Calculated properties

r2SCAN+rVV10 predicts that ReAlSi (space group P4/nmm) has a unit-cell volume of 80.64 Å³ and a number of formula units Z of 2.
r2SCAN gives the indium gallium aluminum oxide InGaAl2O6 (space group No. 8) a unit-cell volume of 215.8 Å³ and a number of atoms in the cell of 20.
PBEsol gives the calcium magnesium fluoride Ca3MgF8 (space group No. 221) a unit-cell volume (12 atoms) of 149.5 Å³.
r2SCAN predicts that ullmannite (nickel antimony sulfide) has a unit-cell volume (12 atoms) of 208.9 Å³.
PBE predicts that ordered Sn0.25Ge0.75O2 (space group No. 12) has a unit-cell volume of 250.4 Å³, a number of atoms in the cell of 24 and a volume per atom of 10.43 Å³.
PBEsol predicts that magnesium aluminum oxide (MgAl2O4) (space group No. 160) has a unit-cell volume (hexagonal axes, Z = 24) of 1597 Å³.
MACE-MPA-0 (machine-learned potential) predicts that Cu3PAs (space group No. 187) has a unit-cell volume of 88.61 Å³ and a number of formula units Z of 1.
mBEEF predicts that AuAl intermetallic (space group No. 187) has a unit-cell volume of 36.26 Å³, a number of formula units Z of 1 and a volume per atom of 18.13 Å³.
r2SCAN gives the iron palladium phosphide Fe3PdP2 (space group No. 26) a unit-cell volume of 142.2 Å³, a number of formula units Z of 2 and a volume per atom of 11.85 Å³.
r2SCAN+U gives cobalt(II) sulfate (CoSO4) (space group No. 216) a unit-cell volume of 485.3 Å³, a number of atoms in the cell of 24 and a volume per atom of 20.22 Å³.
PET-OMat-S (machine-learned potential) predicts that the palladium silver silicide Pd5AgSi (space group No. 123) has a unit-cell volume of 110.6 Å³ and a number of formula units Z of 1.
PET-OMAD-S (machine-learned potential) predicts that CdZn2O3 (space group P63mc) has a unit-cell volume of 157.5 Å³ and a number of formula units Z of 2.
r2SCANh predicts that the lutetium gallium niobium oxide LuGa3Nb12O36 (space group No. 8) has a unit-cell volume of 1269 Å³ and a number of atoms in the cell of 104.
HSE06+D3(BJ) predicts that C8H12S4 (space group No. 2) has a unit-cell volume of 264.1 Å³ and a number of formula units Z of 1.
r2SCAN gives MgSb2(PO4)2(OH)2 (space group No. 1) a unit-cell volume of 219.0 Å³ and a number of atoms in the cell of 17.
r2SCAN+U+rVV10 gives the iron niobium iodide FeNbI6 (space group No. 1) a unit-cell volume of 289.0 Å³, a number of atoms in the cell of 8 and a volume per atom of 36.12 Å³.
PBEsol gives SnTeO5 (space group No. 38) a unit-cell volume of 198.0 Å³ and a number of formula units Z of 2.
r2SCAN gives the lithium calcium osmium oxide LiCa3OsO6 (space group No. 167) a unit-cell volume (hexagonal axes, 66 atoms) of 797.3 Å³ and a volume per atom of 12.08 Å³.
r2SCAN+D3(BJ) predicts that HfZr2GeO8 (space group I-42m) has a unit-cell volume of 260.2 Å³ and a number of atoms in the cell of 24.
PBE predicts that CaHf2Ge2H (space group No. 115) has a unit-cell volume of 122.3 Å³ and a number of atoms in the cell of 6.
PET-OMAD-S (machine-learned potential) gives Ag3Bi intermetallic (space group No. 187) a unit-cell volume of 81.50 Å³ and a number of formula units Z of 1.
rVV10 predicts that the platinum nickel sulfide PtNi3S6 (space group No. 146) has a unit-cell volume (hexagonal axes, 30 atoms) of 486.2 Å³.
r2SCAN+U+rVV10 predicts that dichromium pentoxide (Cr2O5) (space group No. 59) has a unit-cell volume (Z = 2) of 176.8 Å³.
r2SCAN gives Pd5Co intermetallic (space group No. 123) (remark: not the ground state) a unit-cell volume (6 atoms) of 86.15 Å³.
r2SCANh predicts that Sr2P2S6 (space group No. 14) has a unit-cell volume of 483.4 Å³ and a number of formula units Z of 2.
MACE-MPA-0 (machine-learned potential) gives the cesium lanthanum lutetium sulfide Cs2LaLuS4 (space group No. 12) a unit-cell volume of 487.6 Å³ and a number of formula units Z of 2.
r2SCAN predicts that Zn2Ga3Al4 intermetallic (space group No. 12) has a unit-cell volume (Z = 2) of 288.2 Å³.
SevenNet-0 (machine-learned potential) predicts that CsHO (space group Cmc21) has a unit-cell volume of 230.5 Å³, a number of atoms in the cell of 12 and a volume per atom of 19.21 Å³.
PBEsol predicts that InAl4N2Sb3 (space group R3m) has a unit-cell volume (hexagonal axes) of 654.3 Å³, a number of formula units Z of 3 and a volume per atom of 21.81 Å³.
PET-MAD-S 1.6 (machine-learned potential) predicts that WCuAl4 intermetallic (space group No. 67) has a unit-cell volume of 386.6 Å³ and a number of formula units Z of 4.
r2SCAN gives Z-phase TaCrN (space group P4/nmm) a unit-cell volume (Z = 2) of 66.15 Å³ and a volume per atom of 11.03 Å³.
SevenNet-l3i5 (machine-learned potential) gives SnGeSc4Te8 (space group C222) a unit-cell volume (28 atoms) of 856.3 Å³ and a volume per atom of 30.58 Å³.